[rVV10] NbNiTe₅ (Cmcm): atomic volume = 27.6 Å³ per atom
[DFT-LDA] (001) PuPt surface (Cmcm), 17.0 Å film: near-Fermi-level density of states (DOS, window half-width ≈ 0.2 eV) = 4.136 states/eV per atom, DOS spin polarization near EF = 88.08 %, largest local spin magnetic moment μ_spin = 4.983 Bohr magnetons